First-principles data

| formula | symmetry | system | method | remark | CBM depth below vacuum [eV] |
|---|---|---|---|---|---|
| MgCd4O5 | I-4 | (210) surface, ending in O over MgCd4O3, from the bulk band edges | r2SCAN | - | 5.28 |
| C2H4LiO5P(001) surface | P2_1/c, no. 14 | top layer H, then LiO, from the bulk band edges | HSE06 | - | 1.06 |
| Cd3SiO5 | P4/nmm | (001) surface, ending in half a plane of Cd over O, from the bulk band edges | HSE06 | - | 2.99 |
| CuInGa4Se8 | P-42m | (001) surface, ending in half a plane of Cu over 2 Se, from the bulk band edges | HSE06 | - | 4.39 |
| Ba7CaIr2O12 | R32 | (01-12) surface, ending in BaCa (out of Ba3Ca) over O and O, from the bulk band edges | r2SCAN | The ionisation energy lies outside the usual range, so it may be wrong | 2.18 |
| Ca3AsBr3(100) surface | Pm-3m, no. 221 | top layer CaBr2, then Ca2AsBr, from the bulk band edges | HSE06 | - | 1.98 |
| Ba2NiF6(103) surface | I4/mmm, no. 139 | top layer half a layer of F, then F and F, from the bulk band edges | HSE06 | - | 1.93 |
| Mg2ZnN2(110) surface | I4/mmm, no. 139 | 6.6 Å film | r2SCAN+D3(BJ)-ATM | - | 3.21 |
| InAl3N4 | Cm | (10-1) surface, ending in N over 2 Al, N and InAlN2, from the bulk band edges | HSE06 | - | 3.23 |
| Pb3SnTe4(111) surface | P4/mmm, no. 123 | top layer SnTe, then PbTe, from the bulk band edges | r2SCAN+rVV10 | - | 3.78 |
| C2H7GdO8S(001) surface | P-1, no. 2 | top layer H, then H, from the bulk band edges | HSE06 | - | 1.11 |
| Ba3Ga4O9(010) surface | P-1, no. 2 | top layer O, then 2 Ga, from the bulk band edges | HSE06 | - | 2.11 |
| In3GaP3Sb | Amm2 | (010) surface, 8.4 Å film | HISS | - | 3.94 |
| NiTi2O5(001) surface | Cmcm, no. 63 | 9.8 Å film | PBEsol | - | 4.07 |
| Sn2STe(010) surface | Pmc2_1, no. 26 | 13.8 Å film | vdW-DF3-opt1 | - | 4.41 |
| Y3Sc2InN6(010) surface | Cmmm, no. 65 | 14.2 Å film | PBEsol | - | 3.18 |